Computed values

r²SCAN run on ZrPdZn in P-62m finished: permittivity at 633 nm (ε1) = -1.3, permittivity at 633 nm (ε2) = 26
r²SCAN run on orthorhombic NdPdGe₂ in Cmcm finished: permittivity at 633 nm (ε1) = 0.47, permittivity at 633 nm (ε2) = 17
r²SCAN run on NiPdSe in Pnma finished: permittivity at 633 nm (ε1) = -5.1, permittivity at 633 nm (ε2) = 15
r²SCAN run on tetragonal PdAu₅Zn₈ in I-4 finished: permittivity at 633 nm (ε1) = -27, permittivity at 633 nm (ε2) = 14
r²SCAN run on LaZn2Ge2 in I4/mmm finished: permittivity at 633 nm (ε1) = -7.4, permittivity at 633 nm (ε2) = 22
r²SCAN run on hexagonal BaInGa in P-6m2 finished: permittivity at 633 nm (ε1) = 2.0, permittivity at 633 nm (ε2) = 6.1
r²SCAN run on hexagonal CaLa₂Mg₆ in P6/mmm finished: permittivity at 633 nm (ε1) = -14, permittivity at 633 nm (ε2) = 18
r²SCAN run on tetragonal Sr₂PdH₆ in I4/mmm finished: permittivity at 633 nm (ε1) = -1.0, permittivity at 633 nm (ε2) = 0.68
r²SCAN run on cubic CaBe₁₃ in Fm-3c finished: permittivity at 633 nm (ε1) = -0.08, permittivity at 633 nm (ε2) = 22
r²SCAN+rVV10 run on orthorhombic Y₅Ge₂Sb₂ in Cmce finished: permittivity at 633 nm (ε1) = 7.1, permittivity at 633 nm (ε2) = 16
r²SCAN run on cubic CaLaZnAl in F-43m finished: permittivity at 633 nm (ε1) = 1.0, permittivity at 633 nm (ε2) = 27
r²SCAN run on CoPdSb4 in P2/m finished: permittivity at 633 nm (ε1) = 5.5, permittivity at 633 nm (ε2) = 36
r²SCAN run on orthorhombic Ca₆Au₅In in Cmmm finished: permittivity at 633 nm (ε1) = -7.5, permittivity at 633 nm (ε2) = 4.3
r²SCAN run on C15 ErPt₂ finished: permittivity at 633 nm (ε1) = 17, permittivity at 633 nm (ε2) = 20
r²SCAN run on hexagonal CaPt₄Al₆ in P-6m2 finished: permittivity at 633 nm (ε1) = -9.4, permittivity at 633 nm (ε2) = 9.8
r²SCAN run on orthorhombic La₃Au₃Si₂ in Cmcm finished: permittivity at 633 nm (ε1) = 0.40, permittivity at 633 nm (ε2) = 18
r²SCAN run on MgFe4Al8 in I4/mmm finished: permittivity at 633 nm (ε1) = 0.00, permittivity at 633 nm (ε2) = 15
r²SCAN+rVV10 run on monoclinic La₄AuAsS₂ in P2/m finished: permittivity at 633 nm (ε1) = 0.01, permittivity at 633 nm (ε2) = 3.9
r²SCAN run on tetragonal Mg₂Pd₃ in P4/mmm finished: permittivity at 633 nm (ε1) = -8.3, permittivity at 633 nm (ε2) = 13
r²SCAN run on tetragonal VCoRh₂ in P4/mmm finished: permittivity at 633 nm (ε1) = -4.8, permittivity at 633 nm (ε2) = 50
r²SCAN run on orthorhombic ScPdAg in Cmcm finished: permittivity at 633 nm (ε1) = 3.1, permittivity at 633 nm (ε2) = 14
r²SCAN run on monoclinic La₂AuAl₂ in C2/m finished: permittivity at 633 nm (ε1) = -1.1, permittivity at 633 nm (ε2) = 22
r²SCAN run on cubic HfTiFeIr in F-43m finished: permittivity at 633 nm (ε1) = 1.6, permittivity at 633 nm (ε2) = 26
r²SCAN run on tetragonal FeCo₅ in P4/mmm finished: permittivity at 633 nm (ε1) = -8.8, permittivity at 633 nm (ε2) = 23
r²SCAN run on Mg6GaSi2 in Immm finished: permittivity at 633 nm (ε1) = -13, permittivity at 633 nm (ε2) = 27
r²SCAN+rVV10 run on Ca3Rh in Cmcm finished: permittivity at 633 nm (ε1) = -5.2, permittivity at 633 nm (ε2) = 12
r²SCAN run on tetragonal Y₅BSe₄ in I4/m finished: permittivity at 633 nm (ε1) = 1.8, permittivity at 633 nm (ε2) = 6.1
r²SCAN run on tetragonal BaIr₂Sn₂ in I4/mmm finished: permittivity at 633 nm (ε1) = 4.5, permittivity at 633 nm (ε2) = 14
r²SCAN run on orthorhombic Ti₆TaIr₅ in Immm finished: permittivity at 633 nm (ε1) = -0.65, permittivity at 633 nm (ε2) = 35
r²SCAN run on Th2CuSi3 in P-6m2 finished: permittivity at 633 nm (ε1) = 0.24, permittivity at 633 nm (ε2) = 26
r²SCAN run on La5Rh2Au5 in C2/m finished: permittivity at 633 nm (ε1) = -0.75, permittivity at 633 nm (ε2) = 16
r²SCAN run on cubic CaLaMgZn in F-43m finished: permittivity at 633 nm (ε1) = -4.6, permittivity at 633 nm (ε2) = 20